V₆BaO₁₁ in P6₃/mmc, no. 194
functional: vdW-DF-cx
energy of formation: -2.58 eV per atom